## CdTl2LiCl5 (Cmc2_1)
r²SCAN+rVV10 results
nearest-neighbour bond length d(Li–Cl): 2.29 Å
nearest-neighbour bond length d(Cd–Cl): 2.57 Å
nearest-neighbour bond length d(Tl–Cl): 3.05 Å

## SnZn2Ti (P4/mmm)
r²SCAN results
nearest-neighbour bond length d(Ti–Sn): 2.85 Å
Zn–Zn nearest-neighbor distance: 2.85 Å

## Pt3CoFe4 (I4/mmm)
r²SCAN results
nearest-neighbour bond length d(Fe–Co): 2.59 Å
nearest-neighbour bond length d(Fe–Pt): 2.59 Å

## La4B4Br5 (C2/m)
r²SCAN+rVV10 results
B–B nearest-neighbor distance: 1.59 Å
nearest-neighbour bond length d(La–B): 2.63 Å
nearest-neighbour bond length d(La–Br): 3.07 Å

## NiWP8 (P-31c)
r²SCAN results
P–P nearest-neighbor distance: 2.22 Å
nearest-neighbour bond length d(Ni–P): 2.30 Å
nearest-neighbour bond length d(W–P): 2.51 Å

## barium iridate (P6_3/mmc)
r²SCAN results
nearest-neighbour bond length d(Ir–O): 2.03 Å
nearest-neighbour bond length d(Ba–O): 2.88 Å

## Rb2CaThO4 (P2/m)
r²SCAN results
nearest-neighbour bond length d(Th–O): 2.28 Å
nearest-neighbour bond length d(Ca–O): 2.43 Å
nearest-neighbour bond length d(Rb–O): 2.88 Å

## Mn2Lu (Cmcm)
r²SCAN results
Mn–Mn nearest-neighbor distance: 2.64 Å
nearest-neighbour bond length d(Lu–Mn): 3.06 Å

## AgB3O5 (Pna2_1)
r²SCAN results
nearest-neighbour bond length d(B–O): 1.35 Å
nearest-neighbour bond length d(Ag–O): 2.39 Å

## AuSbP2O8 (C2/m)
r²SCAN results
nearest-neighbour bond length d(P–O): 1.48 Å
nearest-neighbour bond length d(Sb–O): 1.95 Å
nearest-neighbour bond length d(Au–O): 2.01 Å

## NiAl2Cl8 (C2/c)
r²SCAN+U+rVV10 results
nearest-neighbour bond length d(Al–Cl): 2.09 Å
nearest-neighbour bond length d(Ni–Cl): 2.41 Å

## PtRhLa2 (P2_1/m)
r²SCAN results
nearest-neighbour bond length d(La–Rh): 2.95 Å
nearest-neighbour bond length d(Rh–Pt): 2.98 Å

## Ag4CuPd4 (I4/mmm)
r²SCAN results
Ag–Ag nearest-neighbor distance: 2.75 Å
nearest-neighbour bond length d(Pd–Cu): 2.78 Å

## Au6La5Sr (Cmmm)
r²SCAN results
nearest-neighbour bond length d(La–Au): 3.20 Å
nearest-neighbour bond length d(Sr–Au): 3.33 Å

## CuDyOSe (P4/nmm)
r²SCAN results
nearest-neighbour bond length d(Dy–O): 2.23 Å
nearest-neighbour bond length d(Cu–Se): 2.50 Å

## CuBiSrOSe2 (P2_1/m)
r²SCAN results
nearest-neighbour bond length d(Bi–O): 2.07 Å
nearest-neighbour bond length d(Sr–O): 2.48 Å
nearest-neighbour bond length d(Cu–Se): 2.49 Å

## ThRbSe2F (P2_1/m)
r²SCAN+rVV10 results
nearest-neighbour bond length d(Th–F): 2.16 Å
nearest-neighbour bond length d(Rb–F): 2.77 Å
nearest-neighbour bond length d(Th–Se): 2.87 Å

## Ni4ZrMg (F-43m)
r²SCAN results
Ni–Ni nearest-neighbor distance: 2.39 Å
nearest-neighbour bond length d(Mg–Ni): 2.82 Å
nearest-neighbour bond length d(Zr–Ni): 2.82 Å

## Si3O2Cl8 (Pnma)
r²SCAN+rVV10 results
nearest-neighbour bond length d(Si–O): 1.61 Å
nearest-neighbour bond length d(Si–Cl): 2.01 Å

## PtPdMo (Pmmn)
r²SCAN results
nearest-neighbour bond length d(Pd–Pt): 2.71 Å
nearest-neighbour bond length d(Mo–Pt): 2.74 Å

## BiBSe3O9 (P21/c)
r²SCAN results
nearest-neighbour bond length d(B–O): 1.45 Å
nearest-neighbour bond length d(Se–O): 1.64 Å
nearest-neighbour bond length d(Bi–O): 2.28 Å

## NiTaAs2 (Pnma)
r²SCAN results
nearest-neighbour bond length d(Ni–As): 2.37 Å
nearest-neighbour bond length d(Ta–As): 2.61 Å

## TlPuO5As (C2/c)
r²SCAN+U results
nearest-neighbour bond length d(As–O): 1.69 Å
nearest-neighbour bond length d(Pu–O): 2.10 Å
nearest-neighbour bond length d(Tl–O): 2.64 Å

## Ba3As2S8 (P2_1/c)
r²SCAN+rVV10 results
nearest-neighbour bond length d(As–S): 2.16 Å
nearest-neighbour bond length d(Ba–S): 3.17 Å